Calculated properties

According to phonons alone in r2SCAN, at 300 K, tetragonal BaMg2Ge2 in I4/mmm, No. 139 has a mean free path of electrons at 300 K in r2SCAN of 10.8 nm.